First-principles data

Task: estimate the r2SCAN+U result for MnFeSi2O6 [No. 15].
Answer: volume 11.5 Å³ per atom

Q: What does r2SCAN+rVV10 give for ZnSnSb2 [R3m]?
A: The volume is 31.0 Å³ per atom.

Q: What does r2SCAN meta-GGA give for CrMo3Ru2 [R-3m] (+2.4% biaxial strain in the (11-20) plane)?
A: The volume is 15.0 Å³ per atom.

Q: What does r2SCAN+rVV10 give for RbAgSe2 [No. 127]?
A: The volume is 29.1 Å³ per atom.

Q: What does PET-OMAD-S (machine-learned potential) give for HfNb2Pd15Si3 [No. 65] (under uniaxial strain of +1.6% in the [010] direction)?
A: The volume is 15.2 Å³ per atom.

Q: What does r2SCAN meta-GGA give for BaPtAuIn [R3m]?
A: The volume is 26.7 Å³ per atom.

Task: estimate the SevenNet-l3i5 (machine-learned potential) result for Fe3Pd4Ni [I4/mmm].
Answer: volume 13.7 Å³ per atom

Task: estimate the r2SCAN meta-GGA result for Rb2K3LiO2Te [No. 25].
Answer: volume 30.4 Å³ per atom

Q: What does MACE-MPA-0 (machine-learned potential) give for Y4LaSb5 [No. 87]?
A: The volume is 31.1 Å³ per atom.

Q: What does r2SCAN meta-GGA give for ordered Sc0.5Al0.5N [No. 12]?
A: The volume is 11.6 Å³ per atom.

Q: What does r2SCAN meta-GGA give for chalcopyrite BeGeP2?
A: The volume is 17.5 Å³ per atom.

Task: estimate the DFT (PBEsol) result for KHI2 [No. 140] (+1.5% equibiaxial strain in (001)).
Answer: volume 34.2 Å³ per atom

Task: estimate the r2SCAN+rVV10 result for CsSeH [P21/m].
Answer: volume 28.3 Å³ per atom

Q: What does r2SCAN meta-GGA give for TaWMo4 [No. 65] (-3% equibiaxial strain in (010))?
A: The volume is 15.4 Å³ per atom.

Q: What does DFT (PBEsol) give for CaAgZnSi2 [No. 119] (+3% equibiaxial strain in (001))?
A: The volume is 18.7 Å³ per atom.

Q: What does HSE06 hybrid DFT give for Na2CuO2 [No. 36]?
A: The volume is 12.2 Å³ per atom.